Computed values

Task: estimate the PBEsol result for Zr2TiAlH (space group P4/mmm).
Answer: ω_ln 18.9 meV, intrinsic London penetration depth 68 nm, clean-limit coherence length 85 nm, relative spread of the superconducting gap Δ_k across the Fermi surface 41 % and λ⟨ω²⟩ 374 meV²

Task: estimate the PBE+D3(BJ) result for cristobalite-type BAsO4 (space group I-4).
Answer: calculated energy band gap 4.4 eV

Task: estimate the PBE result for the (11-20) face of CrCuS2 (space group R3m) (3.5 Å film).
Answer: highest spin moment of any atom 3.226 Bohr magnetons

Task: estimate the r2SCAN result for CuGeLi2 (space group F-43m).
Answer: frequency of the highest optical mode at q = 0 neglecting LO–TO splitting 433 cm^-1, lowest optical phonon frequency 159 cm^-1 and RMS phonon frequency 279 cm^-1

Q: What does r2SCAN give for Ir3Ni4Pt2Ta3 (space group C2/m)?
A: The density is 17.40 g cm⁻³, the E_hull (compound itself excluded from the hull) is 31 meV atom⁻¹, the cohesive energy is 6.82 eV/atom and the density of states at the Fermi energy is 0.33 per eV per atom.

Task: estimate the r²SCAN+rVV10 result for FeO8Tc2 (space group C2/m).
Answer: density 4.04 g cm⁻³, cohesive energy 5.25 eV/atom and density of states at the Fermi energy 0.22 per eV per atom

Q: What does PBE give for La3Ni4 (space group R-3m)?
A: The density is 6.57 g cm⁻³, the E_hull (compound itself excluded from the hull) is 22 meV atom⁻¹, the cohesive energy is 4.84 eV/atom and the density of states at the Fermi energy is 1.06 per eV per atom.

Q: What does r2SCAN give for ReSi4Ti5 (space group P4/m)?
A: The cell volume per atom is 15 Å^3/atom.

Task: estimate the PET-OMAD, quasi-harmonic to first order (on a structure that the potential relaxed and DFT didn't) result for F6SiSr (space group R-3m).
Answer: MLIP-predicted CLTE at T = 300 K, averaged over the three axes 26.0 ppm/°C, linear thermal expansion coefficient along the a axis at 300 K from a machine-learning potential 23.9 ppm/°C, linear thermal expansivity parallel to b at T = 300 K (machine-learned force field) 23.9 ppm/°C and coefficient of linear thermal expansion parallel to c at 300 K (machine learning force field) 30.3 ppm/°C

Task: estimate the r2SCAN result for MgCoGe (space group Pnma).
Answer: calculated energy band gap 0.0 eV

Task: estimate the r2SCAN result for AuC2N2Tl (space group R-3m).
Answer: calculated lowest direct bandgap 3.27 eV

Q: What does r²SCAN+D3(BJ) give for C2Nb (space group P6/mmm)?
A: The calculated energy band gap is 0.0 eV.

Task: estimate the PBEsol result for MoW7 (space group P-4m2).
Answer: a 5.034 angstrom, unit cell dimension c 5.016 angstrom, density 18.07 g cm⁻³ and mean nearest-neighbor separation 2.586 angstrom

Q: What does r²SCAN+rVV10 give for EuI2 (space group P21/c)?
A: The bulk modulus is 19 GPa.

Task: estimate the LDA result for CCdTi3 (space group Pm-3m).
Answer: ΔH_f -0.5 eV/atom

Q: What does r²SCAN+rVV10 give for Na2O9Si4 (space group C2)?
A: The density is 2.42 g cm⁻³ and the cohesive energy is 5.97 eV/atom.
In experiments on Na2O9Si4 (ertixiite, Pa-3), the density is 2.35 g/cm³.

Q: What does r²SCAN+U give for Li5V3Te7O30 (space group P1)?
A: The density is 4.65 g cm⁻³ and the E_hull (compound itself excluded from the hull) is 25 meV atom⁻¹.

Q: What does RPBE give for Al3Fe2O12Sc3 (space group Ia-3d) (compare: mixture)?
A: The volume V from the Hammer–Hansen–Nørskov functional (RPBE) is 10.97 Å^3/atom, the RPBE formation energy is -2.498 eV/atom and the largest magnetic moment on any atom in GGA-RPBE is 3.86 Bohr magnetons.

Task: estimate the r2SCAN result for CaO4 (space group C2).
Answer: density 2.30 g cm⁻³, E_hull (compound itself excluded from the hull) 195 meV atom⁻¹ and cohesive energy 3.80 eV/atom

Task: estimate the the Bethe-Salpeter equation for an X-ray absorption spectrum (on r²SCAN's bands) result for AlF6LiRb2 (space group P6_3mc).
Answer: BSE absorption cross-section at the first Li K-edge peak 19.2 Mb

Q: What does the Bethe-Salpeter equation (on r²SCAN's bands) give for Li2Te (space group P-43m)?
A: The BSE binding energy of the lowest singlet exciton is 0.194 eV and the energy of the first non-dark singlet exciton relative to the lowest singlet is 1 meV.

Task: estimate the r²SCAN+rVV10 result for AlBr3FrH (space group Pnma).
Answer: net magnetic moment μ 0.0 μB/atom

Q: What does PBE give for CuNaTe2Zn (space group P3m1)?
A: The ΔH_f is -0.5 eV/atom.

Task: estimate the r2SCAN result for Bi3Cl2LiO4 (space group Amm2).
Answer: density 7.05 g cm⁻³, E_hull (compound itself excluded from the hull) 6 meV atom⁻¹ and cohesive energy 3.78 eV/atom

Task: estimate the r²SCAN+D4 result for ClMoNO (space group P2_1/m).
Answer: electron band mass 1.21 m₀

Q: What does r2SCAN give for NiSbAs (space group Pca21)?
A: The net magnetic moment μ is 0.0 μB/atom.

Q: What does r2SCAN give for CoLiNNa (space group Amm2)?
A: The net magnetic moment μ is 0.0 μB/atom.

Q: What does PBE give for KCuPtS3 (space group Cmcm)?
A: The density is 5.13 g cm⁻³, the E_hull (compound itself excluded from the hull) is 105 meV atom⁻¹, the cohesive energy is 3.67 eV/atom and the density of states at the Fermi energy is 0.36 per eV per atom.

Q: What does SevenNet-0 (machine-learned potential) give for a freestanding sheet of GaSbSe2Te (space group R3m) (1 layer) (remark: doubtful: it includes the strain energy of another functional's geometry)?
A: The cleavage energy is -0.1 J/m².

Task: estimate the r2SCAN result for Cu4Sn4Y3 (space group Immm).
Answer: ΔH_f -0.6 eV/atom

Task: estimate the HSE06@PBE result for Ca3Sb2 (space group P-3m1).
Answer: calculated energy band gap 1.0 eV

Task: estimate the PBE+D3(BJ) result for a freestanding sheet of Sb2SeTe2 (space group R3m) (2 layers).
Answer: cleavage energy 0.5 J/m²